Br6 Ca1 Cd1 In1 Na1 (R3, No. 146) | MACE-MPA-0 (machine-learned potential) | unit cell volume (hexagonal axes): 1001 Å³ | number of atoms in the cell: 30
Ge1 Pt2 Si1 (P4/mmm, No. 123) | PBEsol | unit cell volume: 59.32 Å³ | number of atoms in the cell: 4 | volume per atom: 14.83 Å³